[r2SCAN+rVV10] Au(111) covered by Ni3Ge(111): work of interfacial separation = 2.74 J/m^2, minimum atom–atom distance between film and substrate = 2.54 angstrom, work function difference (Ni3Ge minus Au) = -0.268 eV
[PBEsol] LaCuZr2N4 (P21/m), Zn substituting for Cu, 1 in 4 (remark: doubtful: it relaxed to a cell whose proportions differ from the given one's by over 8%): substitution energy = -0.3 eV
[r2SCAN] HfTiMoAl intermetallic (#99): EFG tensor eigenvalue Vzz for Al = -1.27 ×10²¹ V/m², aluminum electric field gradient (EFG) asymmetry parameter = 0.00, magnitude of e²qQ/h at the Al site = 4.51 MHz, highest ν_NQR(Al) = 1.35 MHz
[r2SCAN] Cd2Al2O5 (cadmium aluminum oxide) (#160): formation energy per atom = -2.2 eV/atom